Calculated properties

Q: What does r²SCAN+U give for Ac3NiAl2O9 [P-3m1]?
A: The E_form is -3.3 eV/atom.